Calculated properties

Calculations on Zn4InAs3 (space group R-3m) with HSE06 + spin-orbit coupling yield a undoped Seebeck coefficient (a, 600 K) of -18 μV/K, a undoped Seebeck coefficient (a, 900 K) of -26 μV/K, a undoped Seebeck coefficient (c, 300 K) of -4 μV/K, a undoped Seebeck coefficient (c, 600 K) of -8 μV/K and a undoped Seebeck coefficient (c, 900 K) of -11 μV/K.
With r²SCAN+U, we obtain for CeNiNpO6 (space group P-31c) an electrons per atom (filled shells, Ce 5d) of 1.3, a band centre from the valence band top (filled shells, Ce 5d) of -3.07 eV, an electrons per atom (filled shells, Ce 4f) of 0.8, a band centre from the valence band top (filled shells, Ce 4f) of -1.54 eV, an electrons per atom (filled shells, Ni 3d) of 8.2 and a band centre from the valence band top (filled shells, Ni 3d) of -2.61 eV.
With DFT (r2SCAN), we obtain for Ca2Pt3O8 (space group C2/m) a cohesive energy with spin-orbit coupling of 4.80 eV/atom.
With r²SCAN+rVV10, we obtain for Sr2AgAs2 (space group C2/m) a reflectance (450 nm) of 40 %, a reflectance (550 nm) of 41 %, a reflectance (633 nm) of 38 % and a reflectance (650 nm) of 38 %.
Calculations on LaRu2(100) (Fd-3m) on calcium sulfide (100) (Fm-3m) with r²SCAN+rVV10 (remark: this method failed a lab check: work of separation) yield a work of separation of 1.30 J/m².
Calculations on the (10-10) surface of C14 Mg2Lu (space group P63/mmc) (5.1 Å film) with PET-OMAD-S (machine-learned potential) yield a surface energy of 0.93 J/m2.
With DFT (r2SCAN), we obtain for YInAl (space group P-6m2) a plasma frequency of 4.55 eV, a rms Fermi velocity of 6.89 ×10⁵ m/s, a resistivity times mean free path of 17.6 ×10⁻¹⁶ Ω m², a lowest plasma frequency of 3.95 eV, a highest plasma frequency of 5.55 eV and a resistivity times mean free path along best axis of 13.0 ×10⁻¹⁶ Ω m².
With DFT (r2SCAN), we obtain for olivine NaYGeO4 a field gradient Vzz (Na) of 1.23 ×10²¹ V/m², a field gradient's asymmetry (Na) of 0.36, a quadrupole coupling size (Na) of 3.10 MHz, a highest NQR line (Na) of 1.58 MHz, a field gradient Vzz (Y) of 7.58 ×10²¹ V/m² and a field gradient's asymmetry (Y) of 0.52.
With DFT (r2SCAN), we obtain for ScGa2AlN4 (space group Cmmm) a lattice constant a of 6.021 Å, a lattice constant b of 8.461 Å and a lattice constant c of 3.018 Å.
Calculations on Ta2NiSi3 (space group Fmmm) with DFT (r2SCAN) yield a computed band gap of 0.00 eV.
With DFT (r2SCAN), we obtain for MnPdAl2 (space group P4/mmm) a magnetisation of 0.67 T and a spin polarisation at Fermi level of -27 %.
Calculations on Al on Si's site next to B on Si's site in α-quartz SiO2 (space group P3221) with hybrid DFT (HSE06) (remark: the host may rearrange around Al_Si–B_Si(0)) yield a binding energy (positive if they attract) (between neutral defects) of 1.30 eV.